Compound; Symmetry; Functional; Result; expt.
MgMn4Te5; I-4; r2SCAN+rVV10; "mass per unit volume 4.66 g/cc; decomposition energy (negative if stable) 19 meV per atom; atomisation energy per atom 3.45 eV atom⁻¹"; -
KTlTe3; P1; DFT-r2SCAN; "mass per unit volume 5.50 g/cc; decomposition energy (negative if stable) 32 meV per atom; atomisation energy per atom 2.47 eV atom⁻¹"; -
RbGe3AsS5; C2; r2SCAN+rVV10; "mass per unit volume 3.58 g/cc; decomposition energy (negative if stable) 33 meV per atom; atomisation energy per atom 3.69 eV atom⁻¹"; -
Na4BrF3; Pm-3m; DFT-PBEsol; "mass per unit volume 2.804 g/cc; mean nearest-neighbour distance 2.568 angstrom; lattice parameter a 5.136 angstrom; mean bond length at the F site for 6-fold coordination 2.568 angstrom; mean bond length at the Br site for 6-fold coordination 2.568 angstrom"; -
Th2Sb2AsSe; P4mm; DFT-PBEsol; "mass per unit volume 9.27 g/cc; electronic density of states at the Fermi level N(EF) 0.27 per eV per atom"; -
NaMn2O4; Imma; r2SCAN+U; mass per unit volume 4.18 g/cc; -
RbLiSb2O6; R-3; r2SCAN+rVV10; "mass per unit volume 4.95 g/cc; decomposition energy (negative if stable) 65 meV per atom; atomisation energy per atom 4.30 eV atom⁻¹"; -
CuBr (copper monobromide); P4/nmm; DFT-r2SCAN; "mass per unit volume 5.23 g/cc; decomposition energy (negative if stable) 51 meV per atom; atomisation energy per atom 2.94 eV atom⁻¹"; "CuBr (F-43m): cohesive energy 132.8 kcal/mol; CuBr (zincblende, F-43m): density 5.169 g/cm³ (single crystal, 300 K, X-ray density)"
Cs7Au5O2; Immm; DFT-PBE; "mass per unit volume 6.05 g/cc; decomposition energy (negative if stable) -7 meV per atom; atomisation energy per atom 2.52 eV atom⁻¹"; -
BaCdOS; P63mc; DFT-r2SCAN; "mass per unit volume 5.17 g/cc; decomposition energy (negative if stable) -45 meV per atom; atomisation energy per atom 4.12 eV atom⁻¹"; -
Rh4ZnB3; Pmmm; DFT-r2SCAN; "mass per unit volume 9.51 g/cc; decomposition energy (negative if stable) 47 meV per atom; atomisation energy per atom 5.64 eV atom⁻¹; electronic density of states at the Fermi level N(EF) 0.27 per eV per atom"; -
PoTeSe; R3m; r2SCAN+rVV10; "mass per unit volume 6.99 g/cc; decomposition energy (negative if stable) -31 meV per atom; atomisation energy per atom 2.62 eV atom⁻¹"; -